DFT results

At the r2SCAN level, intermetallic Y2Pt4InAl3 (P-4m2) shows an energy above the convex hull of 68 meV per atom, a cohesive energy per atom of 5.52 eV atom⁻¹, an electronic DOS g(EF) of 0.53 per eV per atom, a bare electronic specific heat coefficient γ of 12.4 mJ/(mol K²), a mass per unit volume of 10.13 g/cm3 and a spin-orbit-corrected formation energy per atom of -1.094 eV atom⁻¹.
According to r2SCAN, intermetallic Y2PdAl (P4/mmm) has an energy above the convex hull of 75 meV per atom, a cohesive energy per atom of 4.61 eV atom⁻¹, an electronic DOS g(EF) of 0.51 per eV per atom, a bare electronic specific heat coefficient γ of 4.80 mJ/(mol K²) and a mass per unit volume of 5.71 g/cm3.
According to r2SCAN, Sc2Pt2Al3Si (scandium platinum aluminum silicide) (Cm) has an energy above the convex hull of 36 meV per atom, a cohesive energy per atom of 5.39 eV atom⁻¹, an electronic DOS g(EF) of 0.24 per eV per atom, a bare electronic specific heat coefficient γ of 4.48 mJ/(mol K²), a mass per unit volume of 7.30 g/cm3 and a spin-orbit-corrected formation energy per atom of -1.029 eV atom⁻¹.
At the r2SCAN+rVV10 level, AuGeSb (C2) shows an energy above the convex hull of 7 meV per atom, a cohesive energy per atom of 3.58 eV atom⁻¹, an electronic DOS g(EF) of 0.03 per eV per atom, a bare electronic specific heat coefficient γ of 0.21 mJ/(mol K²), a mass per unit volume of 8.91 g/cm3 and a spin-orbit-corrected formation energy per atom of -0.029 eV atom⁻¹.
According to r2SCAN, intermetallic CaY2Pd (P4/mmm) has an energy above the convex hull of 96 meV per atom, a cohesive energy per atom of 3.98 eV atom⁻¹, an electronic DOS g(EF) of 0.89 per eV per atom, a bare electronic specific heat coefficient γ of 8.40 mJ/(mol K²) and a mass per unit volume of 4.54 g/cm3.
According to r2SCAN, intermetallic Ta4FeCu (P4/mcc) has an energy above the convex hull of 39 meV per atom, a cohesive energy per atom of 6.73 eV atom⁻¹, an electronic DOS g(EF) of 0.79 per eV per atom, a bare electronic specific heat coefficient γ of 11.16 mJ/(mol K²), a mass per unit volume of 14.74 g/cm3 and a spin-orbit-corrected formation energy per atom of -0.008 eV atom⁻¹.
According to r2SCAN+rVV10, V2CS2 (R-3m) has an energy above the convex hull of 187 meV per atom, a cohesive energy per atom of 5.63 eV atom⁻¹, an electronic DOS g(EF) of 0.31 per eV per atom, a bare electronic specific heat coefficient γ of 3.70 mJ/(mol K²) and a mass per unit volume of 4.32 g/cm3.
According to r2SCAN, intermetallic Cu2Au5Al2 (P1) has an energy above the convex hull of 39 meV per atom, a cohesive energy per atom of 3.77 eV atom⁻¹, an electronic DOS g(EF) of 0.27 per eV per atom, a bare electronic specific heat coefficient γ of 5.67 mJ/(mol K²), a mass per unit volume of 13.79 g/cm3 and a spin-orbit-corrected formation energy per atom of -0.217 eV atom⁻¹.
At the r2SCAN+rVV10 level, Ag3RuI2Cl6 (C2/m) shows an energy above the convex hull of 11 meV per atom, a cohesive energy per atom of 2.85 eV atom⁻¹, an electronic DOS g(EF) of 0.40 per eV per atom, a bare electronic specific heat coefficient γ of 11.3 mJ/(mol K²), a mass per unit volume of 4.93 g/cm3 and a spin-orbit-corrected formation energy per atom of -0.598 eV atom⁻¹.
At the r2SCAN level, Ca4PtAu3 (Pmm2) shows an energy above the convex hull of 4 meV per atom, a cohesive energy per atom of 3.92 eV atom⁻¹, an electronic DOS g(EF) of 0.41 per eV per atom, a bare electronic specific heat coefficient γ of 7.76 mJ/(mol K²), a mass per unit volume of 7.99 g/cm3 and a spin-orbit-corrected formation energy per atom of -0.875 eV atom⁻¹.
According to r2SCAN, Cu3Ir4O12 (Im-3) has an energy above the convex hull of 72 meV per atom, a cohesive energy per atom of 4.70 eV atom⁻¹, an electronic DOS g(EF) of 0.69 per eV per atom, a bare electronic specific heat coefficient γ of 30.8 mJ/(mol K²), a mass per unit volume of 9.55 g/cm3 and a spin-orbit-corrected formation energy per atom of -0.816 eV atom⁻¹.
At the r2SCAN level, SrCo2C2 (strontium cobalt carbide) (I4/mmm) shows an energy above the convex hull of 79 meV per atom, a cohesive energy per atom of 5.31 eV atom⁻¹, an electronic DOS g(EF) of 0.23 per eV per atom, a bare electronic specific heat coefficient γ of 2.70 mJ/(mol K²) and a mass per unit volume of 6.22 g/cm3.
At the r2SCAN level, ordered Zr0.8Ti0.2Zn (P4/mmm) shows an energy above the convex hull of 11 meV per atom, a cohesive energy per atom of 3.78 eV atom⁻¹, an electronic DOS g(EF) of 0.19 per eV per atom, a bare electronic specific heat coefficient γ of 0.90 mJ/(mol K²) and a mass per unit volume of 6.93 g/cm3.
According to r2SCAN, intermetallic Sr3Pd3Ga8 (Immm) has an energy above the convex hull of 55 meV per atom, a cohesive energy per atom of 3.50 eV atom⁻¹, an electronic DOS g(EF) of 0.26 per eV per atom, a bare electronic specific heat coefficient γ of 8.7 mJ/(mol K²) and a mass per unit volume of 6.70 g/cm3.
At the r2SCAN level, intermetallic La7Ir4Pd (Cm) shows an energy above the convex hull of 29 meV per atom, a cohesive energy per atom of 5.75 eV atom⁻¹, an electronic DOS g(EF) of 0.63 per eV per atom, a bare electronic specific heat coefficient γ of 17.8 mJ/(mol K²), a mass per unit volume of 9.02 g/cm3 and a spin-orbit-corrected formation energy per atom of -0.709 eV atom⁻¹.
According to r2SCAN, intermetallic SrMgIn6 (P4/mmm) has an energy above the convex hull of 59 meV per atom, a cohesive energy per atom of 2.47 eV atom⁻¹, an electronic DOS g(EF) of 0.34 per eV per atom, a bare electronic specific heat coefficient γ of 6.40 mJ/(mol K²) and a mass per unit volume of 5.87 g/cm3.
At the r2SCAN level, intermetallic SrPdAuAl2 (P4/nmm) shows an energy above the convex hull of 78 meV per atom, a cohesive energy per atom of 4.00 eV atom⁻¹, an electronic DOS g(EF) of 0.52 per eV per atom, a bare electronic specific heat coefficient γ of 6.10 mJ/(mol K²), a mass per unit volume of 7.12 g/cm3 and a spin-orbit-corrected formation energy per atom of -0.710 eV atom⁻¹.
At the r2SCAN level, intermetallic YHfAl4 (F-43m) shows an energy above the convex hull of 43 meV per atom, a cohesive energy per atom of 4.64 eV atom⁻¹, an electronic DOS g(EF) of 0.27 per eV per atom, a bare electronic specific heat coefficient γ of 3.78 mJ/(mol K²), a mass per unit volume of 5.59 g/cm3 and a spin-orbit-corrected formation energy per atom of -0.503 eV atom⁻¹.
According to r2SCAN, Tb3Cu4Ge4 (Immm) has an energy above the convex hull of 0.0 meV per atom, an electronic DOS g(EF) of 0.19 per eV per atom, a bare electronic specific heat coefficient γ of 5.0 mJ/(mol K²) and a mass per unit volume of 8.80 g/cm3.
At the r2SCAN level, intermetallic CsNa3Hg (P21/m) shows an energy above the convex hull of 10 meV per atom, a cohesive energy per atom of 0.99 eV atom⁻¹, an electronic DOS g(EF) of 0.50 per eV per atom, a bare electronic specific heat coefficient γ of 5.85 mJ/(mol K²), a mass per unit volume of 3.11 g/cm3 and a spin-orbit-corrected formation energy per atom of -0.128 eV atom⁻¹.
At the r2SCAN+rVV10 level, NbSe2 (P63/mmc) shows an energy above the convex hull of 21 meV per atom, a cohesive energy per atom of 5.05 eV atom⁻¹, an electronic DOS g(EF) of 0.49 per eV per atom, a bare electronic specific heat coefficient γ of 3.48 mJ/(mol K²) and a mass per unit volume of 6.30 g/cm3. Measurements on NbSe2 (2H, P63/mmc) find a Sommerfeld coefficient of 18.51 mJ/(mol K²) and a density of 6.3 g/cm³.
At the r2SCAN level, Zr2AuP (zirconium gold phosphide) (R-3m) shows an energy above the convex hull of 83 meV per atom, a cohesive energy per atom of 5.57 eV atom⁻¹, an electronic DOS g(EF) of 0.40 per eV per atom, a bare electronic specific heat coefficient γ of 3.72 mJ/(mol K²), a mass per unit volume of 8.50 g/cm3 and a spin-orbit-corrected formation energy per atom of -1.038 eV atom⁻¹.
According to r2SCAN, Zr3Se (zirconium selenide) (P42/n) has an energy above the convex hull of 5 meV per atom, a cohesive energy per atom of 5.69 eV atom⁻¹, an electronic DOS g(EF) of 0.66 per eV per atom, a bare electronic specific heat coefficient γ of 6.24 mJ/(mol K²) and a mass per unit volume of 7.10 g/cm3.
According to r2SCAN, intermetallic FePd2 (Immm) has an energy above the convex hull of 0.0 meV per atom, a cohesive energy per atom of 4.45 eV atom⁻¹, an electronic DOS g(EF) of 0.48 per eV per atom, a bare electronic specific heat coefficient γ of 3.36 mJ/(mol K²) and a mass per unit volume of 10.46 g/cm3.